* MoSi2-type AlAu2: mBEEF volume 16 Å³ per atom